Computed values

Mg2NF (#141), N antisite on the F site (NF) / DD-RSH-CAM / transition level above valence band (+1/0) 0.90 eV / transition level below conduction band (+1/0) 3.98 eV / transition level above valence band (0/-1) 1.78 eV / transition level below conduction band (0/-1) 3.10 eV / transition level above valence band (-1/-2) 2.89 eV / transition level below conduction band (-1/-2) 2.00 eV
BiI3 (P-31m), Se on I's site / r2SCAN+rVV10 with HSE06 band edges / transition level above valence band (0/-1) 1.11 eV / transition level below conduction band (0/-1) 1.77 eV
BaLaAuTeSe2 (Cmcm), Zr on La's site / HSE06 (remark: further charges may be stable) / transition level above valence band (+1/0) 1.20 eV / transition level below conduction band (+1/0) 0.56 eV
Ba2YGaTe5 (#36), substitutional Mg on the Ga site (MgGa) / r2SCAN+rVV10 with HSE06 band edges (remark: further charges may be stable) / transition level above valence band (+1/-1) 0.07 eV / transition level below conduction band (+1/-1) 1.01 eV
AgCuGa2Se4 (#82), substitutional Mg on the Ga site (MgGa), site 2d at 0 0.5 0.75 / r2SCAN with HSE06 band edges / transition level above valence band (0/-1) 0.05 eV / transition level below conduction band (0/-1) 1.26 eV
BaNdGaO4 (#19), substitutional K on the Ba site (KBa) / DD-RSH-CAM (remark: 4f levels left out) / transition level above valence band (+1/-1) 1.72 eV / transition level below conduction band (+1/-1) 5.03 eV
TiSn7O16 (#71), substitutional Al on the Sn site (AlSn), site 4i at 0 0 0.25 / r2SCAN with HSE06 band edges / transition level above valence band (0/-1) 0.78 eV / transition level below conduction band (0/-1) 2.61 eV
Ag$_{10}$Si$_4$O$_{13}$ (P$\bar{1}$), Sm-on-Ag substitution, crystallographic site 2i, (x, y, z) = (0.21, 0.17, 0.56) / r2SCAN with HSE06 band edges (remark: further charges may be stable; 4f levels left out) / transition level above valence band (+2/+1) 1.42 eV / transition level below conduction band (+2/+1) 0.21 eV / transition level above valence band (+1/0) 1.58 eV / transition level below conduction band (+1/0) 0.05 eV
BTO (BaTiO3) (#20), substitutional N on the O site (NO), site 8c at 0.25 0.08 0.08 / HSE06 (remark: further charges may be stable) / transition level above valence band (+3/+2) 1.07 eV / transition level below conduction band (+3/+2) 2.53 eV / transition level above valence band (+2/-1) 1.57 eV / transition level below conduction band (+2/-1) 2.03 eV
BiAl2S4 (#126), H interstitial (H_i) / DD-RSH-CAM (remark: further charges may be stable) / transition level above valence band (+1/-1) 2.60 eV / transition level below conduction band (+1/-1) 1.22 eV
Mg2ZnN2 (I4/mmm), Zn vacancy / HSE06 (remark: further charges may be stable) / transition level above valence band (+3/+2) 0.51 eV / transition level below conduction band (+3/+2) 0.82 eV / transition level above valence band (+2/+1) 1.18 eV / transition level below conduction band (+2/+1) 0.15 eV / transition level above valence band (+1/0) 1.29 eV / transition level below conduction band (+1/0) 0.04 eV
Nb9VO25 (I-4), O vacancy, site 8g at 0.18 0.78 0.01 / DD-RSH-CAM (remark: further charges may be stable; By its imaginary polar vibration the perfect crystal would distort at 0 K, and these numbers are for the undistorted form) / transition level above valence band (+2/+1) 4.52 eV / transition level below conduction band (+2/+1) 0.00 eV / transition level above valence band (+1/0) 4.52 eV / transition level below conduction band (+1/0) 0.00 eV
amorphous GeO2, substitutional Cl on the O site (ClO), mean over sites / r2SCAN (remark: the same calculation in HSE06 failed its lab check; a learned potential made the glass) / transition level above valence band (+1/0) 3.01 eV / transition level above valence band (0/-1) 2.81 eV / transition level above valence band (+1/-1) 2.91 eV
Ge2ON2 (Cmc21), F on O's site / HSE06 / transition level above valence band (+1/-1) 3.17 eV / transition level below conduction band (+1/-1) 1.26 eV
Cu2Ga2TeS3 (#5), missing Te atom (VTe) / r2SCAN with HSE06 band edges (remark: further charges may be stable) / transition level above valence band (+2/0) 0.31 eV / transition level below conduction band (+2/0) 1.46 eV / transition level above valence band (0/-1) 1.40 eV / transition level below conduction band (0/-1) 0.37 eV / transition level above valence band (-1/-2) 1.62 eV / transition level below conduction band (-1/-2) 0.15 eV
MgCd4Te5 (#160), missing Te atom (VTe), site 3a at 0 0 0.55 / DD-RSH-CAM (remark: further charges may be stable) / transition level above valence band (+2/0) 1.19 eV / transition level below conduction band (+2/0) 1.04 eV / transition level above valence band (0/-2) 2.02 eV / transition level below conduction band (0/-2) 0.21 eV
Na2CaP2S6·8H2O (#15), missing H atom (VH), site 8f at 0.14 0.5 0.8 / DD-RSH-CAM / transition level above valence band (+1/-1) 2.57 eV / transition level below conduction band (+1/-1) 3.44 eV
MgO (Fm-3m), Al on Mg's site next to Al on Mg's site / HSE06 (remark: at or just beyond a band edge in HSE06) / transition level above valence band (+2/0) 6.79 eV / transition level below conduction band (+2/0) -0.25 eV
CaAgBi (#186), Ag self-interstitial (Ag_i) / r2SCAN+rVV10 with HSE06 band edges / transition level above valence band (+1/0) 0.12 eV / transition level below conduction band (+1/0) 0.00 eV
6H-perovskite Ba3MgSb2O9, substitutional N on the O site (NO), site 6h at 0.52 0.04 0.25 / r2SCAN with HSE06 band edges / transition level above valence band (+1/0) 0.63 eV / transition level below conduction band (+1/0) 4.19 eV / transition level above valence band (0/-1) 2.13 eV / transition level below conduction band (0/-1) 2.69 eV
monoclinic hafnia, La–Nb defect pair (LaHf–NbHf) / HSE06 / transition level above valence band (+2/+1) 0.22 eV / transition level below conduction band (+2/+1) 5.47 eV / transition level above valence band (+1/0) 0.60 eV / transition level below conduction band (+1/0) 5.09 eV / transition level above valence band (0/-1) 4.00 eV / transition level below conduction band (0/-1) 1.69 eV
wurtzite gallium nitride, substitutional K on the Ga site (KGa) / DD-RSH-CAM / transition level above valence band (+1/0) 1.35 eV / transition level below conduction band (+1/0) 2.28 eV / transition level above valence band (0/-1) 1.73 eV / transition level below conduction band (0/-1) 1.90 eV / transition level above valence band (-1/-2) 2.13 eV / transition level below conduction band (-1/-2) 1.50 eV
K3Al2As3 (P21/m), interstitial H / DD-RSH-CAM / transition level above valence band (+1/-1) 1.38 eV / transition level below conduction band (+1/-1) 1.10 eV
Sr2CaP2 (#72), substitutional O on the P site (OP) / r2SCAN+rVV10 with HSE06 band edges / transition level above valence band (+1/0) 1.08 eV / transition level below conduction band (+1/0) 0.89 eV / transition level above valence band (0/-1) 1.76 eV / transition level below conduction band (0/-1) 0.20 eV
CsNaTe (P4/nmm), I on Te's site / r2SCAN+rVV10 with HSE06 band edges / transition level above valence band (+1/0) 2.84 eV / transition level below conduction band (+1/0) 0.06 eV
Ca2Ge7O16 (#117), missing Ge atom (VGe), site 2d at 0 0.5 0.5 / r2SCAN with HSE06 band edges (remark: further charges may be stable) / transition level above valence band (+2/+1) 0.98 eV / transition level below conduction band (+2/+1) 4.07 eV / transition level above valence band (+1/0) 1.59 eV / transition level below conduction band (+1/0) 3.47 eV / transition level above valence band (0/-2) 3.06 eV / transition level below conduction band (0/-2) 2.00 eV
HgCdTeSe (#160), substitutional Sm on the Hg site (SmHg) / HSE06 (remark: 4f levels left out) / transition level above valence band (+1/0) 0.40 eV / transition level below conduction band (+1/0) 0.00 eV
Hg2GeO4 (#70), substitutional N on the O site (NO) / r2SCAN+rVV10 with HSE06 band edges / transition level above valence band (0/-1) 1.72 eV / transition level below conduction band (0/-1) 0.56 eV
m-zirconium dioxide, Ga–Ti defect pair (GaZr–TiZr) / PBE0 (remark: the host may rearrange around Ga_Zr–Ti_Zr(+1); a level of Ga_Zr–Ti_Zr may be missing) / transition level above valence band (+1/0) 1.01 eV
ullmannite-type IrSbSe (#198), substitutional N on the Se site (NSe) / r2SCAN with HSE06 band edges / transition level above valence band (+3/+1) 0.12 eV / transition level below conduction band (+3/+1) 1.78 eV / transition level above valence band (+1/0) 0.41 eV / transition level below conduction band (+1/0) 1.49 eV / transition level above valence band (0/-1) 0.69 eV / transition level below conduction band (0/-1) 1.21 eV
Y3O4Br (#63), substitutional Se on the Br site (SeBr) / r2SCAN with HSE06 band edges / transition level above valence band (+1/0) 0.86 eV / transition level below conduction band (+1/0) 4.92 eV / transition level above valence band (0/-1) 1.98 eV / transition level below conduction band (0/-1) 3.80 eV
amorphous Sc2O3, substitutional Hf on the Sc site (HfSc), mean over sites / r2SCAN (remark: the same calculation in HSE06 failed its lab check; a learned potential made the glass) / transition level above valence band (+1/0) 3.98 eV / transition level above valence band (0/-1) 4.03 eV / transition level above valence band (+1/-1) 4.01 eV